Simulation summary

Task: estimate the r2SCAN meta-GGA result for trigonal Co₂Al (P3̄m1).
Answer: magnetisation 0.97 T and spin polarisation at Fermi level -22 %

Task: estimate the HSE06 hybrid DFT result for Au_Ga⁰ in tetragonal SrMg₂AuGa (I4mm) (25-atom host supercell, chemical potentials taken from the elemental phases) (remark: doubtful: it includes the strain energy of another functional's geometry).
Answer: formation energy -0.78 eV

Q: What does r2SCAN meta-GGA give for the (111) surface of MnNi7 (Fm-3m)?
A: The surface energy is 2.09 J/m².

Task: estimate the r2SCAN meta-GGA result for hexagonal Ca(OH)Cl (P6₃mc).
Answer: field gradient Vzz (Ca) 3.92 ×10²¹ V/m², field gradient's asymmetry (Ca) 0.00, quadrupole coupling size (Ca) 3.87 MHz, highest NQR line (Ca) 0.828 MHz, field gradient Vzz (O) 11.9 ×10²¹ V/m² and field gradient's asymmetry (O) 0.00

Q: What does r2SCAN+D3(BJ) give for NbZrS3Te (P3m1)?
A: The volume is 22.8 Å³ per atom.

Task: estimate the PET-OMat-S (machine-learned potential) result for triclinic La₃YS₈ (P1).
Answer: lowest optical phonon at the zone centre (negative if imaginary) 56.43 cm⁻¹

Q: What does r2SCAN+rVV10 give for cubic TiN(100) covered by fluorite-type PrH₂(110)?
A: The work of separation is 0.975 J/m², the shortest distance across is 2.16 Å and the contact potential is -0.941 eV.

Task: estimate the DFT (PBEsol) result for monoclinic Fe₂Pt₃Pd₇ (C2/m).
Answer: density of states within about 0.4 eV of the Fermi level 1.039 states/eV per atom, spin polarisation near the Fermi level -22.74 %, shear modulus (Hill average) 79.12 GPa, Young's modulus (Hill average) 212.2 GPa, largest spin moment on one atom 3.306 μB and Poisson's ratio (Hill average) 0.341

Q: What does r2SCAN meta-GGA give for tetragonal Ta₅SnB₂ (I4/mcm)?
A: The states at the Fermi level per eV per atom of its element (Ta 5d) is 0.46, the states at the Fermi level per eV per atom of its element (Sn 5s) is 0.009, the states at the Fermi level per eV per atom of its element (Sn 5p) is 0.051 and the states at the Fermi level per eV per atom of its element (B 2p) is 0.083.

Q: What does r2SCAN meta-GGA give for rhombohedral Y₉InSi₃S₂₁ (R3)?
A: The formation energy is -1.85 eV per atom.

Task: estimate the r2SCAN+rVV10 result for 1L-ZnPS₃/1L-PtSe₂.
Answer: binding energy 14.3 meV/Å², spacing 3.49 Å and interface dipole -0.126 eV

Q: What does r2SCAN meta-GGA give for Sc2Ti3Ni4ZnSn5 (Imm2)?
A: The density is 6.83 g/cm³ and the cohesive energy is 4.47 eV/atom.